{"formula": "CrVSe₃", "sg": "P2₁/m", "xc": "r²SCAN", "T_MFA [K]": 886, "Weiss temperature θ_W [K]": 381, "magnon band width [meV]": 394, "largest spin-wave velocity [km s⁻¹]": 6.5, "minimum spin-wave velocity [km s⁻¹]": 1.5}
{"formula": "VRh₂Au₂", "sg": "I4/mmm", "xc": "r²SCAN", "T_MFA [K]": 318, "Weiss temperature θ_W [K]": 318}
{"formula": "Ti₃RuTe₆", "sg": "R3̄", "xc": "r²SCAN", "T_MFA [K]": 231, "Weiss temperature θ_W [K]": 220, "magnon band width [meV]": 312}
{"formula": "Y₅RuIn₄", "sg": "P4/mmm", "xc": "r²SCAN", "T_MFA [K]": 131, "Weiss temperature θ_W [K]": 92, "magnon band width [meV]": 566}
{"formula": "CaCoN₃", "sg": "C2/m", "xc": "r²SCAN", "remark": "With all its spins parallel, the crystal lies 86 meV per spin above this order in r2SCAN, which is far less than in the model. So its spins don't follow the model, and none of these values can be relied on", "T_MFA [K]": 978, "Weiss temperature θ_W [K]": -1080, "magnon band width [meV]": 289, "largest spin-wave velocity [km s⁻¹]": 110, "minimum spin-wave velocity [km s⁻¹]": 6.0}
{"formula": "Ba₂Pt₃SbO₁₂", "sg": "R3̄m", "xc": "r²SCAN", "T_MFA [K]": 271, "Weiss temperature θ_W [K]": 271, "magnon band width [meV]": 253}
{"formula": "Ca₃MnBr₈", "sg": "R3̄m", "xc": "r²SCAN+U+rVV10", "T_MFA [K]": 1.5, "Weiss temperature θ_W [K]": -4.6, "magnon band width [meV]": 0.31}
{"formula": "V₄Mo₂O₁₃", "sg": "P1", "xc": "r²SCAN+U", "T_MFA [K]": 206, "Weiss temperature θ_W [K]": 166}
{"formula": "CaAg(SeO₄)₂", "sg": "C2/m", "xc": "r²SCAN", "T_MFA [K]": 21, "Weiss temperature θ_W [K]": -18}
{"formula": "V₄Ru₅Ge", "sg": "P4/mmm", "xc": "r²SCAN", "T_MFA [K]": 447, "Weiss temperature θ_W [K]": 445}
{"formula": "RbGdMgSe₃", "sg": "Cmcm", "xc": "r²SCAN+rVV10", "T_MFA [K]": 10, "Weiss temperature θ_W [K]": -10, "magnon band width [meV]": 0.75, "largest spin-wave velocity [km s⁻¹]": 0.43}
{"formula": "Ba₄Co₂S₄I₅", "sg": "I4/m", "xc": "r²SCAN", "T_MFA [K]": 629, "Weiss temperature θ_W [K]": -237, "magnon band width [meV]": 253, "spin-wave stiffness constant D [meV Å²]": 101, "micromagnetic exchange stiffness [pJ/m]": 0.08}
{"formula": "RaMn2As2", "sg": "I4/mmm", "xc": "r²SCAN", "T_MFA [K]": 1130, "Weiss temperature θ_W [K]": -2390, "largest spin-wave velocity [km s⁻¹]": 36}
{"formula": "MoPt₆Ga", "sg": "P4/mmm", "xc": "r²SCAN", "T_MFA [K]": 317, "Weiss temperature θ_W [K]": 317}
{"formula": "Ag2NiRhF8", "sg": "P2/m", "xc": "r²SCAN", "T_MFA [K]": 102, "Weiss temperature θ_W [K]": 102, "magnon band width [meV]": 88}
{"formula": "BaPtBi", "sg": "P6₃/mmc", "xc": "r²SCAN", "T_MFA [K]": 38, "Weiss temperature θ_W [K]": 38}
{"formula": "Sc₄CSb₂", "sg": "I4/mmm", "xc": "r²SCAN", "T_MFA [K]": 177, "Weiss temperature θ_W [K]": 176, "magnon band width [meV]": 448}
{"formula": "La₃AlVSe₇", "sg": "P6₃", "xc": "r²SCAN", "T_MFA [K]": 311, "magnon band width [meV]": 61}
{"formula": "NbCoIr", "sg": "P6₃/mmc", "xc": "r²SCAN", "remark": "With all its spins parallel, the crystal lies 16 meV per spin above this order in r2SCAN, which is far less than in the model. So its spins don't follow the model, and none of these values can be relied on", "T_MFA [K]": 248, "magnon band width [meV]": 283, "largest spin-wave velocity [km s⁻¹]": 35}
{"formula": "Sc5Ga2Si", "sg": "I4/mcm", "xc": "r²SCAN", "T_MFA [K]": 37, "Weiss temperature θ_W [K]": 37, "magnon band width [meV]": 168}